Au2HfMg (Fm-3m) by HSE -> lowest q = 0 optical phonon frequency ν_opt (minus sign if imaginary) 66.94 cm-1
Ac2I2Sn (R-3m) by r2SCAN+rVV10 -> DOS-weighted average of E − E_VBM over occupied Sn 5p states -0.69 eV, number of 5p electrons per iodine atom in filled states 5.2, DOS-weighted average of E − E_VBM over occupied I 5p states -3.48 eV
amorphous Ge25Sb5Te53S17 by r2SCAN+rVV10 (remark: a learned potential made the glass) -> vibrational specific heat (harmonic, T = 100 K) 0.187 J/g·K, vibrational specific heat (harmonic, T = 150 K) 0.216 J/g·K, vibrational specific heat (harmonic, T = 200 K) 0.231 J/g·K, vibrational specific heat (harmonic, T = 250 K) 0.239 J/g·K, vibrational specific heat (harmonic, T = 300 K) 0.244 J/g·K, vibrational specific heat (harmonic, T = 400 K) 0.249 J/g·K
K2H2C(CO3) (Cmcm) by r2SCAN+rVV10 -> net magnetization 0.0 μ_B/atom
ordered Ga0.75Al0.25As0.5Sb0.5 (Pmm2) by DFT-LDA -> incompressibility 64 GPa
Al2B2BiInSb4 (Imm2) by r²SCAN -> lattice parameter a 4.123 Å, b-axis lattice constant 21.45 Å, lattice parameter c 5.837 Å, density 5.704 g/cm³, mean nearest-neighbor separation 2.467 Å, minimum first-shell coordination distance d_min of Bi 2.699 Å
Sr2AlUS6 (P21/c) by r2SCAN shifted to the HSE06 gap -> calculated energy difference ΔE (absorption onset minus band gap) 0.59 eV, photon energy hν at the 10 per micron onset of direct absorption 3.12 eV, 589 nm absorption coefficient due to k-conserving transitions 0.00 per μm, ideal solar cell efficiency η (thickness L = 0.5 μm, direct absorption) 4.9 %
Al3Au4CuY2 (P-4m2) by r²SCAN -> number of 4d electrons per yttrium atom in filled states 2.0, centroid of the occupied Y 4d PDOS (EF = 0) -2.32 eV, number of 3d electrons per copper atom in filled states 9.7, centroid of the occupied Cu 3d PDOS (EF = 0) -2.56 eV, number of 5d electrons per gold atom in filled states 9.6, centroid of the occupied Au 5d PDOS (EF = 0) -5.49 eV
Ba5Sr2Ta3O15 (I4) by r²SCAN -> net spin moment with SOC 0.99 μB per formula unit
NpCl3 (P63/m) by PBEsol+SOC -> net magnetization 0.9 μ_B/atom
amorphous Si71Mg29 oxide by r2SCAN+rVV10 (remark: a learned potential made the glass) -> density 2.524 g/cm³, E 78.828 GPa, average number of nearest neighbors per cation 4.168, mean bond length ⟨d⟩ 1.747 Å, energy of formation from the elements -2.961 eV atom⁻¹
P4/mmm MnAl(201)/I4/m Ti5Te4(110) junction by r2SCAN+rVV10 -> work of separation per unit area 1.15 J m⁻², shortest nearest-neighbor distance across the interface 2.38 Å, work function of the film minus that of the substrate 0.44 eV